HfNiZn$_{2}$ in Cmcm by r2SCAN meta-GGA => density of states at the Fermi level with spin-orbit coupling 0.40 per eV per atom, E$_{coh}$ (SOC) 3.68 eV per atom
La$_{6}$BiP$_{2}$Te$_{3}$ in C2/m by r2SCAN+rVV10 => density of states at the Fermi level with spin-orbit coupling 0.38 per eV per atom
Ni$_{4}$Pt$_{3}$ in Immm by r2SCAN meta-GGA => density of states at the Fermi level with spin-orbit coupling 1.06 per eV per atom, E$_{coh}$ (SOC) 4.92 eV per atom
Li$_{2}$Ta$_{3}$N$_{5}$ in C2/m by r2SCAN meta-GGA => density of states at the Fermi level with spin-orbit coupling 0.15 per eV per atom, E$_{coh}$ (SOC) 6.26 eV per atom
HfTiAgAu in P4mm by r2SCAN meta-GGA => density of states at the Fermi level with spin-orbit coupling 0.54 per eV per atom
VIr in Cmmm by r2SCAN meta-GGA => density of states at the Fermi level with spin-orbit coupling 0.58 per eV per atom, E$_{coh}$ (SOC) 6.09 eV per atom
Co$_{3}$NiPt$_{4}$ in I4/mmm by r2SCAN meta-GGA => density of states at the Fermi level with spin-orbit coupling 0.78 per eV per atom, E$_{coh}$ (SOC) 5.01 eV per atom
ScHfRuGa in P4mm by r2SCAN meta-GGA => density of states at the Fermi level with spin-orbit coupling 0.29 per eV per atom
Sr$_{2}$Ir$_{2}$Zn$_{3}$ in C2/m by r2SCAN meta-GGA => density of states at the Fermi level with spin-orbit coupling 0.45 per eV per atom
V$_{2}$WPd in Cmmm by r2SCAN meta-GGA => density of states at the Fermi level with spin-orbit coupling 0.84 per eV per atom
Ni$_{3}$Te$_{2}$ in P2$_{1}$/m by r2SCAN meta-GGA => density of states at the Fermi level with spin-orbit coupling 0.75 per eV per atom
Sr$_{4}$Pt$_{2}$Ag in R$\bar{3}$m by r2SCAN meta-GGA => density of states at the Fermi level with spin-orbit coupling 0.56 per eV per atom